compound & space group & method & shear modulus [GPa] & Young's modulus [GPa] & Poisson ratio & density [g/cm³] & hydrostatic bulk modulus [GPa] & universal anisotropy index \\
\hline
Ru$_{2}$Ca$_{3}$Ge$_{4}$ & C2/m & r²SCAN & 38.4 & 98.0 & 0.28 & 5.46 & 71.8 & 0.88 \\
Gd$_{5}$O$_{10}$Se$_{2}$Br$_{3}$ & C2/m & r²SCAN & 29.1 & 74.6 & 0.28 & 6.44 & 46.2 & 2.6 \\